- Co3Ru [P-6m2, hexagonal]: DFT-r2SCAN mean net atomic charge of Co from Bader analysis 0.06 e, mean net atomic charge of Ru from Bader analysis -0.17 e
- KTlBeF6 [P21/m, monoclinic]: DFT-r2SCAN mean net atomic charge of K from Bader analysis 0.91 e, mean net atomic charge of Tl from Bader analysis 2.02 e, mean net atomic charge of Be from Bader analysis 1.78 e, mean net atomic charge of F from Bader analysis -0.79 e
- Ag4Zn [Immm, orthorhombic]: DFT-r2SCAN avg. Bader vol. (Ag) 17.3 Å3, avg. Bader vol. (Zn) 13.9 Å3
- Sr3Ga2Al3 [P63/mmc, hexagonal]: DFT-r2SCAN (remark: metallic, and in good metals electrons carry most of the heat) bulk/shear modulus ratio 1.42, longitudinal sound velocity v_L 4.72 km s⁻¹, shear sound velocity 2.84 km s⁻¹, mean acoustic wave velocity 3.14 km s⁻¹, Debye temperature θ_D 318 K, κ_L,min 0.67 W/(m·K)
- full-Heusler Fe2TaAl: DFT-r2SCAN one-dimensional rms displacement of Fe atoms at 0 K 0.035 Å, one-dimensional rms displacement of Ta atoms at 0 K 0.025 Å, one-dimensional rms displacement of Al atoms at 0 K 0.044 Å
- BaSr [Pmmn]: HSE12s density of states N(E) averaged over approximately E_F ± 0.2 eV 1.182 states/eV per atom, mean magnitude of the group velocity on the Fermi surface 2.124 10⁵ m/s
- lanthanum chromate(V) [C2/c, monoclinic]: MACE-MPA-0 (machine-learned potential) volume per atom 13.8 Å³ per atom
- alpha-bismuth oxide: PET-OMat (a learned potential that was trained on PBE), at its own relaxed structure and not DFT's E_form -1.20 eV/atom [experimental value: formation enthalpy = -574 kJ/mol, or -1.19 eV/atom (monoclinic, 298 K)]